{"compound": "CoRbO2", "space_group": "I-42d", "method": "r²SCAN+U", "largest atomic magnetic moment [μ_B]": 2.73, "μ_0M_s [T]": 0.00}
{"compound": "MoCsCl3", "space_group": "C2/c", "method": "r²SCAN+U+rVV10", "largest atomic magnetic moment [μ_B]": 2.74, "μ_0M_s [T]": 0.00, "min(E_non-FM) − E_FM [meV per magnetic atom]": -90}